DFT results

r2SCAN+rVV10 predicts that PbSe3 (space group P-421m) has a volume of the unit cell (8 atoms) of 202.6 Å³.

r2SCAN predicts that zirconium digermanide (space group Cmcm) has a volume of the unit cell (12 atoms) of 219.0 Å³.

rMS-RPBEl gives Fr₂S₃ (space group Cmc2₁) (remark: doubtful: it relaxed to a cell whose proportions differ from the given one's by over 8%) a volume of the unit cell (Z = 4) of 859.2 Å³ and a volume per atom of 42.96 Å³.

SevenNet-0 (machine-learned potential) gives Ir₅Ni₃ (space group Cmmm) a volume of the unit cell of 212.4 Å³, a number of atoms in the cell of 16 and a volume per atom of 13.27 Å³.

rev-vdW-DF2 gives GaAl₅N₅Sb (space group P3m1) a volume of the unit cell of 159.0 Å³, a number of atoms in the cell of 12 and a volume per atom of 13.25 Å³.

PBEsol gives Hf₂TiC₃ (space group P3̄m1) a volume of the unit cell of 68.79 Å³, a number of formula units Z of 1 and a volume per atom of 11.46 Å³.

r2SCAN predicts that BaGa₂Si₂ (space group P3̄m1) has a volume of the unit cell of 119.6 Å³ and a number of formula units Z of 1.

HSE06 gives Cs₂PdF₃Cl (space group Amm2) a volume of the unit cell of 383.2 Å³ and a number of atoms in the cell of 14.